First-principles data

Calculations on C$_{N}$ (site 4 of 4) in monoclinic Sc$_{2}$InN$_{3}$ (space group C2/m, #12) (x_C = 8.33%) with DFT-PBE (remark: doubtful: the moment doesn't fit the electron count, so bands are partly filled on this k-mesh) yield a net magnetic moment of the simulation cell (spin only) of 0.779 μ_B and a maximum atom-resolved spin moment of 0.188 μ_B.
Calculations on a neutral As interstitial in chalcopyrite MgSnAs2 (space group I-42d) (32-atom cell) with RPBE (remark: doubtful) yield a net magnetic moment of the simulation cell (spin only) of 0.459 μ_B and a maximum atom-resolved spin moment of 0.116 μ_B.
Calculations on V$_{Ti}^{×}$ (site 2 of 2) in monoclinic KLaTi$_{2}$O$_{6}$ (space group Cm, #8) (supercell size: 30 atoms) with DFT-PBE yield a net magnetic moment of the simulation cell (spin only) of 4.001 μ_B and a maximum atom-resolved spin moment of 0.693 μ_B.